MACE-MPA-0 (machine-learned potential) run on ZnBa2Ge (space group #38) finished: unit-cell volume (Z = 2) = 278.0 Å³
GGA-PBEsol run on Al2Mo5C3 (space group #166) finished: unit-cell volume (hexagonal axes) = 377.1 Å³, number of formula units Z = 3
MACE-MPA-0 (machine-learned potential) run on Hg4PbSe2Te3 (space group #160) finished: conventional cell volume (hexagonal axes) = 1099 Å³, number of formula units Z = 3, volume per atom = 36.63 Å³
r²SCAN run on PbZnBa2 (space group #225) finished: unit cell volume = 597.0 Å³, number of formula units Z = 4